Th-Au-In compound Th₂Au₂In [P4/mbm] | r2SCAN | unit cell volume (Z = 2) 256.9 Å³ | volume per atom 25.69 Å³
manganese(II) oxide [R3̄m] | PBEsol | volume of the unit cell (hexagonal axes) 62.42 Å³ | number of formula units Z 3
Al₄BGa₃N₈ [Pm] | PBE | unit cell volume 167.3 Å³ | number of formula units Z 1
Ni2CuC2 [R-3m] | r2SCAN | unit-cell volume (hexagonal axes) 175.1 Å³ | number of atoms in the cell 15
Cd2Re2O9 [P1] | r2SCAN | unit cell volume 197.2 Å³ | number of atoms in the cell 13
LaSbSeY [P2/m] | r2SCAN | unit cell volume (Z = 2) 236.1 Å³
copper gallium tungsten oxide CuGaW₂O₈ [P2] | PET-MAD-S 1.6 (machine-learned potential) | cell volume V 128.5 Å³ | number of atoms in the cell 12
scandium zirconium phosphide ScZrP₂ [R3̄m] | PET-MAD-S 1.6 (machine-learned potential) | unit cell volume (hexagonal axes) 224.3 Å³ | number of formula units Z 3
Zr-Cu-Be compound Zr₂Cu₆Be₁₁ [R3̄m] | r2SCAN | volume of the unit cell (hexagonal axes) 599.1 Å³ | number of atoms in the cell 57
yttrium platinum silicide Y₃Pt₃Si₂ [Pnma] | r2SCAN | unit cell volume 633.0 Å³ | number of atoms in the cell 32
As₃GeLa₈Se₄ [R3̄m] | r2SCAN+rVV10 | unit cell volume (hexagonal axes) 1392 Å³ | number of formula units Z 3
manganese copper gallium nitride Mn₄Cu₂Ga₂N [P4/mmm] | r2SCAN | cell volume 115.0 Å³ | number of formula units Z 1
cesium thallium silver bromide Cs₂TlAgBr₆ [Fm3̄m] | revTPSS | volume of the conventional unit cell 1389 Å³ | number of atoms in the cell 40
cesium sodium bismuth fluoride Cs₂NaBiF₆ [P4/mmm] | PET-MAD-S 1.6 (machine-learned potential) | volume of the unit cell 197.2 Å³ | number of atoms in the cell 10
Sc3ZrIn2C2 [P-3m1] | r2SCAN | cell volume (Z = 2) 296.9 Å³ | volume per atom 18.56 Å³
potassium manganese fluoride K₃MnF₇ [P4/mbm] | PBE+U | unit-cell volume 362.1 Å³ | number of formula units Z 2